Computed values

r²SCAN gives thiospinel Co2NiS4 a plasma frequency of 2.75 eV, a rms Fermi velocity of 3.12 ×10⁵ m/s and a resistivity times mean free path of 22.2 ×10⁻¹⁶ Ω m².
r²SCAN predicts that Ba2InSn3 [Cm] has a plasma frequency of 2.88 eV, a rms Fermi velocity of 5.18 ×10⁵ m/s, a resistivity times mean free path of 31.8 ×10⁻¹⁶ Ω m², a lowest plasma frequency of 2.65 eV, a highest plasma frequency of 3.01 eV and a resistivity times mean free path along best axis of 29.5 ×10⁻¹⁶ Ω m².
r²SCAN gives Sc3Se6Y2 [C2/m] a plasma frequency of 3.85 eV, a rms Fermi velocity of 5.27 ×10⁵ m/s, a resistivity times mean free path of 18.3 ×10⁻¹⁶ Ω m², a lowest plasma frequency of 3.56 eV, a highest plasma frequency of 4.11 eV and a resistivity times mean free path along best axis of 16.0 ×10⁻¹⁶ Ω m².
r²SCAN predicts that TaNb3Ga2C2 [P3m1] has a plasma frequency of 4.60 eV, a rms Fermi velocity of 5.29 ×10⁵ m/s, a resistivity times mean free path of 13.5 ×10⁻¹⁶ Ω m², a lowest plasma frequency of 2.75 eV, a highest plasma frequency of 5.29 eV and a resistivity times mean free path along best axis of 10.6 ×10⁻¹⁶ Ω m².